## B2AlInPAs3 (Cm, no. 8)
GGA-PBEsol results
volume of the conventional unit cell: 295.9 Å³
number of atoms in the cell: 16
volume per atom: 18.49 Å³